At the r2SCAN level, Zn₅Sn₃VN₉ (space group P2₁) shows a ρ_calc of 6.21 g/cm³, an energy relative to competing phases of 10 meV per atom and a cohesive energy of 3.85 eV atom⁻¹. At the r2SCAN level, SrInF5 (space group C2/c) shows a ρ_calc of 5.54 g/cm³, an energy relative to competing phases of -4 meV per atom and a cohesive energy of 4.68 eV atom⁻¹. At the r²SCAN+rVV10 level, CuMn2P2N5 (space group Cmc21) shows a ρ_calc of 4.87 g/cm³, an energy relative to competing phases of 8 meV per atom and a cohesive energy of 4.77 eV atom⁻¹. According to r2SCAN, Ta₄W₂ReB₂ (space group Cmmm) has a ρ_calc of 16.97 g/cm³, a cohesive energy of 8.05 eV atom⁻¹ and a N(E_F) of 0.29 per eV per atom. At the r²SCAN+rVV10 level, SrAu₂Sb₂ (space group P2₁/m) shows a ρ_calc of 9.49 g/cm³, an energy relative to competing phases of 43 meV per atom, a cohesive energy of 3.61 eV atom⁻¹ and a N(E_F) of 0.26 per eV per atom. At the r2SCAN level, Ca7In3O2 (space group Cmmm) shows a ρ_calc of 3.86 g/cm³. At the r2SCAN level, Co2VSb (space group Fm-3m) shows a ρ_calc of 8.99 g/cm³, an energy relative to competing phases of 142 meV per atom, a cohesive energy of 4.18 eV atom⁻¹ and a N(E_F) of 0.64 per eV per atom. At the a learned potential level, glassy Mg-Si-Ta-O (cation ratio Mg:Si:Ta = 48:37:15) shows a volumetric mass density of 3.751 g/cm³, a number of atoms per unit volume of 78.457 atoms/nm³ and a mean cationic coordination number of 4.679. According to rev-vdW-DF2, Ga3AsTeSe2 (space group Cm) has a ρ_calc of 5.10 g/cm³ and an energy relative to competing phases of 17 meV per atom. According to r2SCAN, Mg4Hf4Cu3AgIn4 (space group P-43m) has a ρ_calc of 8.583 g/cm³, a mean nearest-neighbour distance of 2.888 Å, a lattice parameter a of 6.720 Å and a mean bond length between the In site and its 8 nearest neighbours of 2.910 Å. At the r²SCAN+rVV10 level, HgCdOSe (space group Pca2₁) shows a ρ_calc of 8.06 g/cm³, an energy relative to competing phases of 142 meV per atom, a cohesive energy of 2.55 eV atom⁻¹ and a N(E_F) of 0.01 per eV per atom. At the r²SCAN+rVV10 level, ordered Ta₀.₅Nb₀.₅S₃ (space group P1̄) shows a ρ_calc of 5.06 g/cm³, an energy relative to competing phases of 45 meV per atom and a cohesive energy of 5.12 eV atom⁻¹. At the r2SCAN level, Li11ZrAs5 (space group Cm) shows a ρ_calc of 3.04 g/cm³, an energy relative to competing phases of 28 meV per atom and a cohesive energy of 3.06 eV atom⁻¹. At the r2SCAN level, NbFeAl (space group Amm2) shows a ρ_calc of 6.70 g/cm³, an energy relative to competing phases of 3 meV per atom, a cohesive energy of 5.20 eV atom⁻¹ and a N(E_F) of 0.57 per eV per atom. At the r²SCAN+rVV10 level, ordered Pd₂Sn₀.₅Si₀.₅ (space group Pmc2₁) shows a ρ_calc of 10.09 g/cm³, an energy relative to competing phases of 58 meV per atom, a cohesive energy of 4.94 eV atom⁻¹ and a N(E_F) of 0.19 per eV per atom. According to a learned potential, amorphous silicon-antimony-sulfur (6 at.% Si, 10 at.% Sb and 84 at.% S) (remark: the network and its density may be an artifact of the potential) has a volumetric mass density of 2.411 g/cm³ and a number of atoms per unit volume of 35.595 atoms/nm³.